{"formula": "rhombohedral Cs2NaPt3RhTe6", "sg": "R-3m", "xc": "r2SCAN+rVV10", "formation energy [eV per atom]": -0.74}
{"formula": "hexagonal intermetallic V3Pd4", "sg": "P6/mmm", "xc": "r2SCAN", "plasma frequency [eV]": 4.43, "rms Fermi velocity [×10⁵ m/s]": 3.56, "resistivity times mean free path [×10⁻¹⁶ Ω m²]": 9.97, "lowest plasma frequency [eV]": 4.36, "highest plasma frequency [eV]": 4.56, "resistivity times mean free path along best axis [×10⁻¹⁶ Ω m²]": 7.88}